Crystal & Symmetry & Case & Theory & Remark & Result \\
\hline
SrY2Al9 & R-3m & - & DFT (r2SCAN) & - & unscreened plasma energy of free electrons 3.57 eV; least unscreened plasma energy over polarisations 3.38 eV; lowest plasmon 14.00 eV; plasmonic quality −ε1/ε2 at 633 nm 0.44; sunlight absorbed by an opaque piece 32 %; daylight through a 10 nm film 18 % \\
NH$_4$InI$_4$ & I4$_1$/a & - & r2SCAN+rVV10 & - & quadrupole coupling size (H) 0.210 MHz; highest NQR line (H) 0.158 MHz; field gradient Vzz (In) 2.94 ×10²¹ V/m²; field gradient's asymmetry (In) 0.00; quadrupole coupling size (In) 54.9 MHz; highest NQR line (In) 9.14 MHz \\
tetrataenite (FeNi) & - & germanium-on-iron substitution, 1/16 substitution & MACE-MPA-0 (machine-learned potential) & - & substitution energy -0.5 eV \\
NiRu$_2$ & C2/c & - & DFT (PBEsol) & without LO-TO splitting & top optical phonon 276 cm-1 \\